First-principles data

TiIrPdAl in F-43m, #216
functional: r2SCAN
shortest Pd–Al distance: 2.67 angstrom
shortest Ti–Ir distance: 2.67 angstrom

Co2CdIn5 in Cccm, #66
functional: r2SCAN
theoretical density: 7.91 g/cc
decomposition energy (negative if stable): 95 meV/atom
cohesive energy per atom: 2.74 eV atom⁻¹

LiSr2SiO4F in P21/m, #11
functional: r2SCAN
phonon cut-off frequency ν_max: 1054 cm^-1
maximum longitudinal phonon frequency at the Gamma point: 1054 cm^-1
mean phonon frequency: 362 cm^-1
T_D derived from the average phonon frequency: 695 K
largest gap in the phonon spectrum: 292 cm^-1
zero-point vibrational energy (ZPVE): 67.3 meV/atom

Sr4BiSbN in Cmcm, #63
functional: HSE06
computed bandgap: 0.00 eV

Cu3GeO4 in Pmn21, #31
functional: r2SCAN+U
occupation n_3d per Cu atom: 9.6
copper 3d band centre (filled states only, Fermi level at zero): -2.61 eV
occupation n_4s per Ge atom: 0.5
germanium 4s band centre (filled states only, Fermi level at zero): -9.18 eV
occupation n_4p per Ge atom: 1.0
germanium 4p band centre (filled states only, Fermi level at zero): -6.28 eV

potassium hexabromostannate(IV) (K2SnBr6) in P4/mnc, #128
functional: r2SCAN+rVV10
pressure shift rate of the highest-frequency vibrational mode: 7.5 cm-1/GPa
Gruneisen parameter of the highest phonon mode: 0.59
minimum mode Grüneisen parameter γ_min (ω ≥ 50 cm-1): 0.2
K_0: 17 GPa
measured: K2SnBr6 (phase not stated): bulk modulus 12.5 GPa

HfTaNbC3 in Imm2, -0.5% uniaxial strain along [100]
functional: r2SCAN
unit cell dimension a: 3.181 angstrom
cell length b: 4.527 angstrom
cell parameter along the c axis: 9.606 angstrom
theoretical density: 11.72 g/cc
⟨d_NN⟩: 2.245 angstrom
shortest bond length from Ta to its first coordination sphere: 2.230 angstrom

WMo2Ni2 in I4mm, #107
functional: v2-sregTM
computed bandgap: 0.00 eV

Li2Mn3F8 in P-1, #2
functional: HSE06
computed bandgap: 5.02 eV

BaZnGaGe2 in I-4m2
functional: r2SCAN
bulk modulus B: 55 GPa

CuSb2 in Pnnm
functional: HSE06
mean atomic volume: 23.1 A^3/atom

lithium aluminum diselenide (LiAlSe2) in Pna21, #33
functional: r2SCAN
theoretical density: 3.42 g/cc
decomposition energy (negative if stable): -101 meV/atom
cohesive energy per atom: 3.82 eV atom⁻¹

lanthanum hydride oxide (LaHO) in P4/nmm, #129
functional: r2SCAN+rVV10
theoretical density: 5.61 g/cc
decomposition energy (negative if stable): 11 meV/atom
cohesive energy per atom: 5.57 eV atom⁻¹

MgIn2CdCl6 in R3, #146
functional: PET-OMAD-S (machine-learned potential)
elastic constant C11: 44.17 GPa
elastic constant C12: 42.10 GPa
elastic constant C13: 21.64 GPa
elastic constant C33: 32.56 GPa
elastic constant C44: 3.59 GPa

Sc2MgIr4In in P4/mmm, #123
functional: PBEsol+SOC
plasma energy ħω_p: 4.5 eV
Fermi velocity v_F (rms): 0.63 ×10⁶ m/s
spin-summed Fermi-level DOS: 0.32 per eV per atom
electron–phonon coupling constant λ: 0.14
transport electron-phonon coupling constant: 0.14
energy below which phonons contribute 50% of the transport coupling constant λ_tr: 14 meV

Ag3Zn2F7 in I4/mmm, #139
functional: HSE06+BSE
lowest direct exciton binding energy: 0.946 eV
RI at 589 nm (incl. excitons): 1.692